Formula, Symmetry, Functional, Result
TlIn8Pb2, I4/mmm, r²SCAN, volume of the unit cell 608.3 Å³; number of atoms in the cell 22; volume per atom 27.65 Å³
monoclinic CsAu2F7, "C2/c, no. 15", HSE06, unit cell volume (Z = 4) 820.6 Å³; volume per atom 20.52 Å³
hcp yttrium, -, r2SCAN+rVV10, cell volume V (2 atoms) 66.12 Å³
Sc2CuAgTe4, Ima2, PBEsol, unit cell volume (32 atoms) 789.0 Å³
Mg8Mo16O55Te, P1, HSEsol, unit cell volume (80 atoms) 1266 Å³; volume per atom 15.83 Å³
tetragonal trivanadium silicide (V3Si), "P4_2/n, no. 86", r²SCAN, conventional cell volume 427.2 Å³; number of atoms in the cell 32
monoclinic Cs2SnAs2Se9, "P2_1, no. 4", r2SCAN+rVV10, cell volume 867.7 Å³; number of atoms in the cell 28; volume per atom 30.99 Å³
cubic Hf3V, "Fm-3m, no. 225", PBEsol, cell volume V 310.5 Å³; number of formula units Z 4; volume per atom 19.40 Å³